monoclinic Rb2SrCd2S4 [C2/m]; DFT-HSE06; theoretical smallest direct band-gap energy Eg,dir: 2.74 eV; theoretical band gap with SOC: 2.73 eV
monoclinic CdInVF6 [C2]; DFT-HSE06; theoretical smallest direct band-gap energy Eg,dir: 3.23 eV